Calculated properties

At the r²SCAN level, intermetallic Sc2TaRh3 (space group Cmmm, orthorhombic) shows a principal component of the electric field gradient at the scandium site of 1.56 ×10²¹ V/m², an electric field gradient asymmetry η at the scandium nucleus of 0.60, a Sc NQCC (absolute value) of 8.31 MHz, a highest-frequency Sc NQR line of 1.71 MHz, a principal component of the electric field gradient at the tantalum site of 5.86 ×10²¹ V/m² and an electric field gradient asymmetry η at the tantalum nucleus of 0.24.

According to r²SCAN, Sc8C3O3N (space group R-3m, rhombohedral) has a principal component of the electric field gradient at the carbon site of 0.57 ×10²¹ V/m², an electric field gradient asymmetry η at the carbon nucleus of 0.25, a principal component of the electric field gradient at the oxygen site of -1.42 ×10²¹ V/m², an electric field gradient asymmetry η at the oxygen nucleus of 0.42, an O NQCC (absolute value) of 0.878 MHz and a highest-frequency O NQR line of 0.255 MHz.

According to r²SCAN, the yttrium hafnium iridium oxide YHfIrO6 (space group P-31c, trigonal) has a principal component of the electric field gradient at the oxygen site of 9.04 ×10²¹ V/m², an electric field gradient asymmetry η at the oxygen nucleus of 0.40, an O NQCC (absolute value) of 5.60 MHz and a highest-frequency O NQR line of 1.63 MHz.

According to r²SCAN, the copper zinc germanide Cu6ZnGe (space group P-6m2, hexagonal) has a principal component of the electric field gradient at the zinc site of -0.61 ×10²¹ V/m², an electric field gradient asymmetry η at the zinc nucleus of 0.00, a Zn NQCC (absolute value) of 1.79 MHz, a highest-frequency Zn NQR line of 0.538 MHz, a principal component of the electric field gradient at the germanium site of -0.77 ×10²¹ V/m² and an electric field gradient asymmetry η at the germanium nucleus of 0.00.

According to r2SCAN+rVV10, Tl2Pb(SeO4)2 (space group R-3m, rhombohedral) has a principal component of the electric field gradient at the thallium site of -2.18 ×10²¹ V/m², an electric field gradient asymmetry η at the thallium nucleus of 0.00, a principal component of the electric field gradient at the lead site of -15.1 ×10²¹ V/m², an electric field gradient asymmetry η at the lead nucleus of 0.00, a principal component of the electric field gradient at the selenium site of -0.73 ×10²¹ V/m² and an electric field gradient asymmetry η at the selenium nucleus of 0.00.

At the r²SCAN level, the strontium aluminum tin silicide Sr3Al2SnSi (space group Imm2, orthorhombic) shows a principal component of the electric field gradient at the tin site of -3.40 ×10²¹ V/m², an electric field gradient asymmetry η at the tin nucleus of 0.41, a principal component of the electric field gradient at the silicon site of 0.92 ×10²¹ V/m² and an electric field gradient asymmetry η at the silicon nucleus of 0.56.

According to r²SCAN, TlRaIO6 (space group P312, trigonal) has a principal component of the electric field gradient at the thallium site of 17.7 ×10²¹ V/m², an electric field gradient asymmetry η at the thallium nucleus of 0.00, a principal component of the electric field gradient at the radium site of -22.7 ×10²¹ V/m², an electric field gradient asymmetry η at the radium nucleus of 0.00, a principal component of the electric field gradient at the iodine site of 1.31 ×10²¹ V/m² and an electric field gradient asymmetry η at the iodine nucleus of 0.00.

At the r²SCAN level, intermetallic CaLaRh4Sn2 (space group P-6m2, hexagonal) shows a principal component of the electric field gradient at the calcium site of -2.84 ×10²¹ V/m², an electric field gradient asymmetry η at the calcium nucleus of 0.00, a Ca NQCC (absolute value) of 2.80 MHz, a highest-frequency Ca NQR line of 0.601 MHz, a principal component of the electric field gradient at the lanthanum site of -12.3 ×10²¹ V/m² and an electric field gradient asymmetry η at the lanthanum nucleus of 0.00.

According to r²SCAN, GeSi3 (space group P-4m2, tetragonal) has a principal component of the electric field gradient at the germanium site of -0.026 ×10²¹ V/m², an electric field gradient asymmetry η at the germanium nucleus of 0.00, a Ge NQCC (absolute value) of 0.123 MHz and a highest-frequency Ge NQR line of 0.020 MHz.

At the r2SCAN+rVV10 level, the gold tin antimonide Au3SnSb3 (space group P-1, triclinic) shows a principal component of the electric field gradient at the tin site of -9.38 ×10²¹ V/m² and an electric field gradient asymmetry η at the tin nucleus of 0.37.

According to r²SCAN, the cobalt gallium germanide CoGaGe (space group P4/nmm, tetragonal) has a principal component of the electric field gradient at the cobalt site of -3.35 ×10²¹ V/m², an electric field gradient asymmetry η at the cobalt nucleus of 0.00, a Co NQCC (absolute value) of 34.1 MHz, a highest-frequency Co NQR line of 7.30 MHz, a principal component of the electric field gradient at the gallium site of -5.23 ×10²¹ V/m² and an electric field gradient asymmetry η at the gallium nucleus of 0.00.

According to r²SCAN, the palladium silver telluride Pd14AgTe (space group Amm2, orthorhombic) has a principal component of the electric field gradient at the silver site of 6.25 ×10²¹ V/m², an electric field gradient asymmetry η at the silver nucleus of 0.17, a principal component of the electric field gradient at the tellurium site of 2.46 ×10²¹ V/m² and an electric field gradient asymmetry η at the tellurium nucleus of 0.23.

At the r²SCAN level, Sr2Pd3CuGa4 (space group P-4m2) shows a principal component of the electric field gradient at the strontium site of 1.49 ×10²¹ V/m², an electric field gradient asymmetry η at the strontium nucleus of 0.14, a Sr NQCC (absolute value) of 11.0 MHz, a highest-frequency Sr NQR line of 1.83 MHz, a principal component of the electric field gradient at the copper site of 3.47 ×10²¹ V/m² and an electric field gradient asymmetry η at the copper nucleus of 0.00.

At the r²SCAN level, the magnesium nickel germanide MgNiGe2 (space group P4/nmm, tetragonal) shows a principal component of the electric field gradient at the magnesium site of 0.16 ×10²¹ V/m², an electric field gradient asymmetry η at the magnesium nucleus of 0.00, a Mg NQCC (absolute value) of 0.754 MHz, a highest-frequency Mg NQR line of 0.226 MHz, a principal component of the electric field gradient at the nickel site of -3.85 ×10²¹ V/m² and an electric field gradient asymmetry η at the nickel nucleus of 0.00.

According to r2SCAN+U+rVV10, Cu3(SeO3)2F2 (space group C2/m, monoclinic) has a principal component of the electric field gradient at the selenium site of -34.6 ×10²¹ V/m², an electric field gradient asymmetry η at the selenium nucleus of 0.22, a principal component of the electric field gradient at the fluorine site of 8.55 ×10²¹ V/m² and an electric field gradient asymmetry η at the fluorine nucleus of 0.26.

According to r²SCAN, YFeGe (space group I4/mmm) has a principal component of the electric field gradient at the yttrium site of -0.99 ×10²¹ V/m², an electric field gradient asymmetry η at the yttrium nucleus of 0.00, a principal component of the electric field gradient at the iron site of -0.85 ×10²¹ V/m², an electric field gradient asymmetry η at the iron nucleus of 0.67, a principal component of the electric field gradient at the germanium site of 3.74 ×10²¹ V/m² and an electric field gradient asymmetry η at the germanium nucleus of 0.00.

According to r²SCAN, Cu5O4(AsO4)2 (space group P-1, triclinic) has a principal component of the electric field gradient at the arsenic site of -8.11 ×10²¹ V/m², an electric field gradient asymmetry η at the arsenic nucleus of 0.53, an As NQCC (absolute value) of 61.0 MHz and a highest-frequency As NQR line of 31.9 MHz.

At the r2SCAN+rVV10 level, C7H13NO2S2 (space group P21) shows a principal component of the electric field gradient at the nitrogen site of -9.58 ×10²¹ V/m², an electric field gradient asymmetry η at the nitrogen nucleus of 0.04, a N NQCC (absolute value) of 4.73 MHz and a highest-frequency N NQR line of 3.60 MHz.

According to r2SCAN+rVV10, the calcium bismuth antimonide CaBi2Sb (space group P4/mmm, tetragonal) has a principal component of the electric field gradient at the calcium site of 0.68 ×10²¹ V/m², an electric field gradient asymmetry η at the calcium nucleus of 0.00, a Ca NQCC (absolute value) of 0.666 MHz, a highest-frequency Ca NQR line of 0.143 MHz, a principal component of the electric field gradient at the bismuth site of 40.9 ×10²¹ V/m² and an electric field gradient asymmetry η at the bismuth nucleus of 0.22.

According to r²SCAN, intermetallic Ta3Co8Al (space group P3m1, trigonal) has a principal component of the electric field gradient at the aluminum site of 0.11 ×10²¹ V/m², an electric field gradient asymmetry η at the aluminum nucleus of 0.00, an Al NQCC (absolute value) of 0.376 MHz and a highest-frequency Al NQR line of 0.113 MHz.

At the r²SCAN level, intermetallic VMoPd4 (space group Pmmm, orthorhombic) shows a principal component of the electric field gradient at the vanadium site of 2.87 ×10²¹ V/m², an electric field gradient asymmetry η at the vanadium nucleus of 0.27, a V NQCC (absolute value) of 3.61 MHz, a highest-frequency V NQR line of 0.768 MHz, a principal component of the electric field gradient at the molybdenum site of -2.23 ×10²¹ V/m² and an electric field gradient asymmetry η at the molybdenum nucleus of 0.34.

According to r²SCAN, intermetallic Fe2Co5Ni (space group I4/mmm, tetragonal) has a principal component of the electric field gradient at the iron site of 1.38 ×10²¹ V/m², an electric field gradient asymmetry η at the iron nucleus of 0.21, a principal component of the electric field gradient at the nickel site of -0.75 ×10²¹ V/m², an electric field gradient asymmetry η at the nickel nucleus of 0.00, a Ni NQCC (absolute value) of 2.94 MHz and a highest-frequency Ni NQR line of 1.47 MHz.

According to r2SCAN+rVV10, C18H12N2O4Zn (space group P-1) has a principal component of the electric field gradient at the zinc site of -3.09 ×10²¹ V/m², an electric field gradient asymmetry η at the zinc nucleus of 0.97, a Zn NQCC (absolute value) of 9.12 MHz and a highest-frequency Zn NQR line of 2.42 MHz.

At the r²SCAN level, intermetallic Y2CoCuAl4 (space group Amm2, orthorhombic) shows a principal component of the electric field gradient at the cobalt site of 3.43 ×10²¹ V/m², an electric field gradient asymmetry η at the cobalt nucleus of 0.39, a Co NQCC (absolute value) of 34.8 MHz, a highest-frequency Co NQR line of 7.34 MHz, a principal component of the electric field gradient at the copper site of 3.27 ×10²¹ V/m² and an electric field gradient asymmetry η at the copper nucleus of 0.32.